Within BEEF-vdW, Pd2In (R3m) is found to have a cell volume (hexagonal axes, 9 atoms) of 163.9 Å³.
Within HSE06, MnP-type IrSi (Pnma) is found to have a cell volume of 111.0 Å³ and a number of formula units Z of 4.
Tl<sub>2</sub>Pt<sub>2</sub>AgLa (Cccm) was studied in mBEEF, where its cell volume equals 522.6 Å³ and its number of formula units Z equals 4.
AlIn<sub>3</sub>As<sub>2</sub>Sb<sub>2</sub> (Pmm2) was studied in LDA, where its cell volume equals 235.6 Å³ and its number of formula units Z equals 1.
α-strontium metatantalate was studied in r2SCAN, where its cell volume (Z = 4) equals 474.5 Å³.
Within r2SCAN, Zn<sub>4</sub>In<sub>3</sub>MgCa<sub>2</sub> (C222) is found to have a cell volume of 444.1 Å³ and a number of atoms in the cell of 20.
Within r2SCAN, Mo<sub>2</sub>Nb<sub>2</sub>Zr (Cmcm) is found to have a cell volume of 355.0 Å³ and a number of formula units Z of 4.
Within r2SCAN, InFe3Ir4O14 (R-3m) (remark: not the ground state; doubtful) is found to have a cell volume (hexagonal axes, Z = 3) of 703.4 Å³.
copper(I) perrhenate (P2<sub>1</sub>/c) was studied in r²SCAN+U+rVV10, where its cell volume (24 atoms) equals 277.7 Å³.
Within PBEsol, Ni7Zn3 (C2/m) is found to have a cell volume of 220.0 Å³, a number of formula units Z of 2 and a volume per atom of 11.00 Å³.
Within PET-OMat-S+D3(BJ) (machine-learned potential), BiLiTeO<sub>6</sub> (Imma) is found to have a cell volume (Z = 4) of 568.4 Å³ and a volume per atom of 15.79 Å³.
Within r2SCAN, SnCuZr (Pnma) is found to have a cell volume of 223.7 Å³, a number of atoms in the cell of 12 and a volume per atom of 18.64 Å³.